## CuAlTeSe in Cc, Cu antisite on the Al site, in the growth that favours it most
r2SCAN with HSE06 band edges results
remark: further charges may be stable
defect formation energy at mid-gap: 0.19 eV

## RbBaScSi$_3$O$_9$ in P2$_1$/c, H in an interstitial position, in the growth that favours it most
r2SCAN with HSE06 band edges results
defect formation energy at mid-gap: 1.27 eV

## HfAs$_8$O$_{18}$ in C2/c, Cl on the O site, site 8f at 0.2 0.44 0.56, in the growth that favours it most
r2SCAN with HSE06 band edges results
defect formation energy at mid-gap: 1.92 eV

## calcium aluminum phosphide (Ca$_5$Al$_2$P$_6$) in Pbam, Ge on the P site, site 4h at 0.01 0.41 0.5, in the growth that favours it most
r2SCAN with HSE06 band edges results
defect formation energy at mid-gap: 0.87 eV

## barium calcium aluminum arsenide (Ba$_2$CaAl$_2$As$_4$) in C2/m, H in an interstitial position, in the growth that favours it most
r2SCAN+rVV10 with HSE06 band edges results
defect formation energy at mid-gap: 1.10 eV

## rutile SnO$_2$ in P4$_2$/mnm, Zn on the Sn site, in the growth that favours it most
r2SCAN with HSE06 band edges results
defect formation energy at mid-gap: 3.71 eV

## Sr2ZnPdO5 in Cmc21, Zn vacancy, in equilibrium with the phases into which the crystal would decompose
r2SCAN with HSE06 band edges results
defect formation energy at mid-gap: 2.54 eV

## RbH2I3O9 in P1, Ca on Rb's site, site 1a at 0.28 0.63 0.3, in equilibrium with the phases into which the crystal would decompose
r2SCAN with HSE06 band edges results
defect formation energy at mid-gap: 2.14 eV

## Tl$_3$BS$_3$ in P2$_1$/m, S antisite on the Tl site, site 4f at 0.28 0.55 0.67, in the growth that favours it most
r2SCAN with HSE06 band edges results
remark: further charges may be stable
defect formation energy at mid-gap: 1.09 eV

## SrLaAgSe$_2$S in Cmcm, Ag monovacancy, in the growth that favours it most
r2SCAN+rVV10 with HSE06 band edges results
defect formation energy at mid-gap: 0.34 eV

## As$_2$Se$_3$ in C2/m, Cr on the As site, site 4i at 0.3 0 0.86, in the growth that favours it most
r2SCAN+rVV10 with HSE06 band edges results
defect formation energy at mid-gap: -0.09 eV

## cordierite (Mg$_2$Al$_4$Si$_5$O$_{18}$), Mg monovacancy, in the growth that favours it most
r2SCAN with HSE06 band edges results
remark: further charges may be stable
defect formation energy at mid-gap: 2.28 eV

## Zr(PO$_4$)F in C2/c, F antisite on the O site, site 8f at 0.16 0.01 0.41, in the growth that favours it most
r2SCAN with HSE06 band edges results
defect formation energy at mid-gap: 0.25 eV

## ordered Mg$_{0.5}$Cd$_{0.5}$O in Cm, Li on the Mg site, site 2a at 0 0 0, in the growth that favours it most
r2SCAN with HSE06 band edges results
defect formation energy at mid-gap: 1.24 eV

## Li3HoSb2 in P-3m1, interstitial Li, in the growth that favours it most
r2SCAN with HSE06 band edges results
defect formation energy at mid-gap: 0.73 eV

## Cu$_2$CdGeSe$_2$S$_2$ in C2, S antisite on the Se site, in the growth that favours it most
r2SCAN with HSE06 band edges results
defect formation energy at mid-gap: 0.05 eV

## ilmenite-type CuVO$_3$ in R$\bar{3}$, Mg on the Cu site, in the growth that favours it most
r2SCAN with HSE06 band edges results
remark: further charges may be stable
defect formation energy at mid-gap: 0.10 eV

## HgGa$_4$As$_4$Se in R3m, H in an interstitial position, in the growth that favours it most
r2SCAN+rVV10 with HSE06 band edges results
remark: further charges may be stable
defect formation energy at mid-gap: 1.43 eV

## gallium telluride (Ga$_2$Te$_5$) in I4/m, Sb on the Te site, site 8h at 0.19 0.33 0, in the growth that favours it most
r2SCAN+rVV10 with HSE06 band edges results
remark: further charges may be stable
defect formation energy at mid-gap: 0.88 eV

## MgZnSe2 in P3m1, Mg vacancy, in the growth that favours it most
r2SCAN+rVV10 with HSE06 band edges results
defect formation energy at mid-gap: 1.54 eV

## BaGeTeO$_6$ in P$\bar{6}$c2, Ge antisite on the Te site, in the growth that favours it most
r2SCAN with HSE06 band edges results
remark: further charges may be stable
defect formation energy at mid-gap: 2.61 eV

## BaCu2Se2 in Pnma, N on Se's site, site 4c at 0.34 0.25 0.46, in the growth that favours it most
r2SCAN with HSE06 band edges results
remark: further charges may be stable
defect formation energy at mid-gap: 3.34 eV

## SrMg2Bi2 in P-3m1, Dy on Sr's site, in the growth that favours it most
r2SCAN+rVV10 with HSE06 band edges results
defect formation energy at mid-gap: 0.18 eV

## Ge3TeSe2 in P3m1, interstitial Se, in the growth that favours it most
r2SCAN+rVV10 with HSE06 band edges results
remark: further charges may be stable
defect formation energy at mid-gap: 2.15 eV